Calculated properties

Crystal  Space group  Method  Electron effective mass [m_e]
CsRbCaCl4  I4mm  MS2  0.46
Sc2Te3  P-31c  r2SCAN+rVV10  1.10